Calculated properties

Ca8HP5 (I-4, tetragonal) by r2SCAN + spin-orbit coupling -> E_g (r2SCAN+SOC) 1.78 eV
Zr6O11 (Pmm2) by r2SCAN + spin-orbit coupling -> E_g (r2SCAN+SOC) 0.67 eV
C6H3F3 (C2/c, monoclinic) by r2SCAN + spin-orbit coupling -> E_g (r2SCAN+SOC) 4.74 eV
BiGaO3 (R-3, rhombohedral) by r2SCAN + spin-orbit coupling -> E_g (r2SCAN+SOC) 3.29 eV